[r2SCAN meta-GGA] Cd5S3Te2 (No. 119): unit cell volume (20 atoms) = 580.0 Å³
[PET-MAD-S 1.6 (machine-learned potential)] δ-AuSn (P63/mmc): unit cell volume = 91.83 Å³, number of atoms in the cell = 4
[DFT (PBEsol)] Ba2CaB2SeS5 (No. 8): unit cell volume (Z = 2) = 521.2 Å³, volume per atom = 23.69 Å³
[HSEsol] Ca2LuPt7P3 (No. 119): unit cell volume = 438.7 Å³, number of formula units Z = 2, volume per atom = 16.87 Å³
[r2SCAN meta-GGA] Sc8Hf7WN16 (No. 166): unit cell volume (hexagonal axes) = 1089 Å³, number of atoms in the cell = 96, volume per atom = 11.34 Å³
[MACE-MPA-0 (machine-learned potential)] normal spinel magnesium aluminate: unit cell volume (56 atoms) = 543.2 Å³
[HSE06 hybrid DFT] PdPtP4 (No. 14): unit cell volume (12 atoms) = 185.0 Å³
[PET-OMAD-S (machine-learned potential)] Sr2RuH6 (No. 225): unit cell volume = 424.9 Å³, number of atoms in the cell = 36
[DFT (PBEsol)] PbGe3Se4 (No. 8): unit cell volume = 378.0 Å³, number of formula units Z = 2, volume per atom = 23.63 Å³
[r2SCAN meta-GGA] Re2OsIr (No. 25): unit cell volume (Z = 1) = 57.20 Å³
[r2SCAN+U] Ba2PuNbO6 (No. 12): unit cell volume = 315.0 Å³, number of formula units Z = 2
[r2SCAN+rVV10] LiGaBr3 (No. 11): unit cell volume = 529.0 Å³, number of formula units Z = 4, volume per atom = 26.45 Å³